Calculated properties

When bismuth oxytelluride [I4/mmm] is calculated with DFT-r2SCAN, the root mean square atomic displacement (Bi, ∥ c, 298 K) is 0.100 angstrom, the root-mean-square displacement of bismuth perpendicular to the c axis at 298 K is 0.109 angstrom, the root mean square atomic displacement (O, ∥ c, 298 K) is 0.096 angstrom, the root-mean-square displacement of oxygen perpendicular to the c axis at 298 K is 0.087 angstrom, the root mean square atomic displacement (Te, ∥ c, 298 K) is 0.131 angstrom and the root-mean-square displacement of tellurium perpendicular to the c axis at 298 K is 0.106 angstrom. When CaNaO4V [Cmcm] is calculated with DFT-r2SCAN, the highest phonon frequency ω_max is 960 cm-1, the highest Γ-point LO phonon wavenumber is 960 cm-1, the centroid of the phonon DOS is 355 cm-1, the ΘD from the first moment of the phonon DOS is 682 K, the largest phonon band gap is 296 cm-1 and the ZPVE is 66.1 meV per atom. When Cu3O [P-31m] (at 12 GPa) is calculated with DFT-r2SCAN, the lowest zone-centre optic mode frequency (negative when imaginary) is 113.7 cm-1. When a random alloy of Y2.167Sc3.833WO12 [R-3] is calculated with DFT-r2SCAN, the ΔHf is -3.6 eV/atom.